Computed values

SbBO₃ [Cc] by r2SCAN+D4 => net moment 0.00 μB per formula unit
Fe₅B₆ [Cmmm] by r²SCAN => net moment 9.09 μB per formula unit
Co₄Pt [I4/m] by r²SCAN => net moment 8.09 μB per formula unit
Ca₃Pd₂H₇ [I4/mmm] by r2SCAN+rVV10 => net moment 0.00 μB per formula unit
inverse spinel CoFe₂O₄ [Imma] by HSEsol => net moment 3.00 μB per formula unit
ReAu₃Cu [C2/c] by r²SCAN (remark: another spin order may be lower) => net moment 2.24 μB per formula unit
NdNi2SbO6 [P-1] by r2SCAN+U+rVV10 (remark: 4f moments left out) => net moment 0.00 μB per formula unit
BiVTe₄ [P6̄m2] by r²SCAN (remark: another spin order may be lower) => net moment 1.10 μB per formula unit
FeCo₃Cr₂O₈ [Cm] by r²SCAN (remark: another spin order may be lower) => net moment 0.99 μB per formula unit
Y2SiI2 [R-3m] by rev-vdW-DF2 => net moment 0.00 μB per formula unit
CaMn₂GeN₄ [Pc] by r²SCAN (remark: the magnetic order is undecided) => net moment 1.47 μB per formula unit
Ra₂ZrSe₄ [I4/mmm] by r2SCAN+rVV10 => net moment 0.00 μB per formula unit